First-principles data

r2SCAN run on Ba3Au2In4 in C2/m finished: interband ε2 (0.5 eV) = 42, interband ε2 (0.75 eV) = 24, interband ε2 (1 eV) = 24, interband ε2 (1.25 eV) = 26, interband ε2 (1.5 eV) = 24, interband ε2 (2 eV) = 21
r2SCAN run on La4NiGe3 in Pmm2 finished: mean Bader charge (La) = 1.24 e, mean Bader charge (Ni) = -1.07 e, mean Bader charge (Ge) = -1.29 e
r2SCAN+rVV10 run on LaGaO3(120)–W(110) interface (remark: the interface didn't stay intact; this method failed a lab check: a work of adhesion's change between two substrates) finished: work of separation = 2.16 J/m², work of adhesion (at most twice the metal's surface energy) = 2.16 J/m², contact angle = 117 degrees
r2SCAN+U run on KCu(HSeO3)2Cl in P2/c finished: energy above hull = 0.0 meV/atom, density = 3.45 g/cm³
HSE06 run on Rb3Ce2MgSe6 in C2/m finished: calculated band gap = 0.25 eV
r2SCAN run on Ti4Au2CN in P-3m1 finished: states at the Fermi level = 0.51 per eV per atom
r2SCAN run on MgAlO(PO4) in P21/c, at 600 K finished: lattice thermal conductivity = 4.1 W/(m K), isotopically pure lattice thermal conductivity = 4.1 W/(m K), lattice thermal conductivity in 100 nm grains = 3.2 W/(m K), lattice thermal diffusivity = 1.4 mm²/s, isochoric heat capacity = 2.93 MJ/(m³ K), heat capacity weighted anharmonic linewidth percent of frequency = 3.1
r2SCAN run on ScZrRu in Ima2 finished: mean Bader basin volume (Sc) = 12.5 Å³, mean Bader basin volume (Zr) = 19.8 Å³, mean Bader basin volume (Ru) = 27.6 Å³
r2SCAN+rVV10 run on TlYSeS in P63mc finished: electrons per atom (filled shells, Tl 6s) = 1.9, band centre from the valence band top (filled shells, Tl 6s) = -4.74 eV, electrons per atom (filled shells, Tl 6p) = 0.9, electrons per atom (filled shells, Y 4d) = 1.8, electrons per atom (filled shells, Se 4p) = 4.7, band centre from the valence band top (filled shells, Se 4p) = -2.34 eV
r2SCAN run on YF3 in P63/m, at 600 K finished: lattice thermal conductivity within one 100 nm grain (a) = 2.3 W/(m K), lattice thermal conductivity within one 100 nm grain (b) = 2.3 W/(m K), lattice thermal conductivity within one 100 nm grain (c) = 4.2 W/(m K)
HSE06 run on (benzene)tricarbonylchromium in P21/m, Vac_H finished: transition level above valence band (0/-1) = 2.71 eV, transition level below conduction band (0/-1) = 1.46 eV
HSE06 run on TiV2AlC2 in P63/mmc finished: formation energy = -0.79 eV per atom
r2SCAN+rVV10 run on C11H10Cl2CuIN2S2 in P-1 finished: bulk over shear modulus = 2.65, longitudinal sound speed = 2.93 km/s, transverse sound speed = 1.47 km/s, mean sound speed = 1.65 km/s, Debye temperature = 205 K, minimum lattice thermal conductivity = 0.57 W/(m K)
r2SCAN run on Ba2ZnIn2 in C2/m finished: formation energy = -0.46 eV per atom
r2SCAN+rVV10 run on Rb2BaInSb2 in Pmc21 finished: plasma frequency = 1.62 eV, rms Fermi velocity = 3.98 ×10⁵ m/s, resistivity times mean free path = 77.7 ×10⁻¹⁶ Ω m², lowest plasma frequency = 0.49 eV, highest plasma frequency = 2.37 eV, resistivity times mean free path along best axis = 38.2 ×10⁻¹⁶ Ω m²
r2SCAN+rVV10 run on amorphous Hf60Zr28Ti12 oxide (remark: a learned potential made the glass) finished: density = 7.75 g/cm³
r2SCAN run on Bi2O2Te0.125Se0.875 in I4/mmm, random alloy finished: volume = 18.9 Å³ per atom
r2SCAN run on CsCuCoF6 in C2/c, (110) surface (remark: may be polar) finished: surface energy = 0.46 J/m²
r2SCAN run on Na2HgS2 in Pbca finished: distance to the next valence band = 0.00 eV
r2SCAN+U run on clinopyroxene NaGe2VO6 finished: distance to the next valence band of its spin = 0.02 eV
HSE12s run on PuIr3B2 in P6/mmm finished: density of states within about 0.2 eV of the Fermi level = 0.276 states/eV per atom, spin polarisation near the Fermi level = 37.76 %, largest spin moment on one atom = 5.049 μB
r2SCAN run on Nb2Ru3Zn2 in C2/m finished: mean interband ε2 from 800 to 2500 nm = 29
r2SCAN run on Ca3Ni6SiB2 in R-3m finished: states at the Fermi level per eV per atom of its element (Ca 3d) = 0.25, states at the Fermi level per eV per atom of its element (Ni 3d) = 0.39, states at the Fermi level per eV per atom of its element (Si 3p) = 0.31, states at the Fermi level per eV per atom of its element (B 2p) = 0.31
r2SCAN+rVV10 run on Sr3Sn2As4 in P21/c finished: shear modulus = 28.7 GPa, Young's modulus = 70.9 GPa, Poisson ratio = 0.23, density = 5.01 g/cm³, hydrostatic bulk modulus = 44.4 GPa, universal anisotropy index = 0.52